Computed values

## AlCu2GeS4 in I-42m
r2SCAN results
worst-axis ρ_0λ: 143 ×10⁻¹⁶ Ω m²

## Cr2Pd9Cu in P4/mmm
r2SCAN results
worst-axis ρ_0λ: 13.7 ×10⁻¹⁶ Ω m²

## HfN3Y2 in P-3m1
r2SCAN results
worst-axis ρ_0λ: 21.5 ×10⁻¹⁶ Ω m²

## Ca3Ir2Zn3 in Pnma
r2SCAN results
worst-axis ρ_0λ: 40.4 ×10⁻¹⁶ Ω m²

## BIr2Zn2 in Cmcm
r2SCAN results
worst-axis ρ_0λ: 84.4 ×10⁻¹⁶ Ω m²

## NbSb2 in I4/mcm
r2SCAN results
worst-axis ρ_0λ: 19.8 ×10⁻¹⁶ Ω m²

## Bi3In5 in I4/mcm
r²SCAN+rVV10 results
worst-axis ρ_0λ: 20.0 ×10⁻¹⁶ Ω m²

## La2Ru7B8 in P42/m
r2SCAN results
worst-axis ρ_0λ: 168 ×10⁻¹⁶ Ω m²

## Cu6In in R-3
r2SCAN results
worst-axis ρ_0λ: 8.97 ×10⁻¹⁶ Ω m²

## AlBaZn11 in C2/m
r2SCAN results
worst-axis ρ_0λ: 24.3 ×10⁻¹⁶ Ω m²

## BiNbO6Sc in P4_2nm
r2SCAN results
worst-axis ρ_0λ: 101 ×10⁻¹⁶ Ω m²

## GaGe2La4 in I-42d
r2SCAN results
worst-axis ρ_0λ: 38.3 ×10⁻¹⁶ Ω m²

## Ru2Ta in Cmmm
r2SCAN results
worst-axis ρ_0λ: 12.4 ×10⁻¹⁶ Ω m²

## Au2In3Pd3 in P6_3/mcm
r2SCAN results
worst-axis ρ_0λ: 15.2 ×10⁻¹⁶ Ω m²

## Sc4SbN3 in P63/mmc
r2SCAN results
worst-axis ρ_0λ: 28.4 ×10⁻¹⁶ Ω m²

## Sc4Y5 in P6_3/mcm
r2SCAN results
worst-axis ρ_0λ: 67.0 ×10⁻¹⁶ Ω m²